DFT results

According to r²SCAN, Sc2Pt3Cu3 (No. 47) has a bulk resistivity times mean free path along the axis where the product is largest of 17.6 ×10⁻¹⁶ Ω m².
According to r²SCAN, YCo4Si2 (No. 136) has a bulk resistivity times mean free path along the axis where the product is largest of 17.9 ×10⁻¹⁶ Ω m² and a spin polarization of the current of 49 %.
At the r²SCAN level, TiNb2Pd8 (No. 12) shows a bulk resistivity times mean free path along the axis where the product is largest of 28.2 ×10⁻¹⁶ Ω m².
At the r²SCAN level, Hf4In2CP (No. 164) shows a bulk resistivity times mean free path along the axis where the product is largest of 39.9 ×10⁻¹⁶ Ω m².
At the r²SCAN level, ScZnSb2 (No. 8) shows a bulk resistivity times mean free path along the axis where the product is largest of 30.6 ×10⁻¹⁶ Ω m².
At the r2SCAN+rVV10 level, AuGe2S2 (C2/m) shows a bulk resistivity times mean free path along the axis where the product is largest of 161 ×10⁻¹⁶ Ω m².
According to r²SCAN, Zr6RhAs2 (P-62m) has a bulk resistivity times mean free path along the axis where the product is largest of 28.7 ×10⁻¹⁶ Ω m².
According to r²SCAN, Y6IrS4 (No. 63) has a bulk resistivity times mean free path along the axis where the product is largest of 48.9 ×10⁻¹⁶ Ω m² and a spin polarization of the current of 1 %.
According to r²SCAN, Ca3Au4In7 (No. 12) has a bulk resistivity times mean free path along the axis where the product is largest of 27.3 ×10⁻¹⁶ Ω m².
At the r²SCAN level, CePt2Si2 (No. 129) shows a bulk resistivity times mean free path along the axis where the product is largest of 28.2 ×10⁻¹⁶ Ω m².
At the r²SCAN level, ScRu4B4 (No. 142) shows a bulk resistivity times mean free path along the axis where the product is largest of 23.4 ×10⁻¹⁶ Ω m².
According to r²SCAN, Ca2MnGa3 (No. 63) has a bulk resistivity times mean free path along the axis where the product is largest of 152 ×10⁻¹⁶ Ω m².
At the r²SCAN level, LaHfAuAs3 (No. 11) shows a bulk resistivity times mean free path along the axis where the product is largest of 53.7 ×10⁻¹⁶ Ω m².
At the r²SCAN level, BaRh6B4 (No. 191) shows a bulk resistivity times mean free path along the axis where the product is largest of 25.4 ×10⁻¹⁶ Ω m².
According to r²SCAN, Y2RuPd (No. 123) has a bulk resistivity times mean free path along the axis where the product is largest of 42.5 ×10⁻¹⁶ Ω m².
At the r²SCAN level, In6Al7 (No. 166) shows a bulk resistivity times mean free path along the axis where the product is largest of 8.29 ×10⁻¹⁶ Ω m².